{"formula": "CO2", "sg": "P4_2/mnm", "xc": "RPA@r2SCAN", "energy relative to the Pnma structure [meV/atom]": -7.90}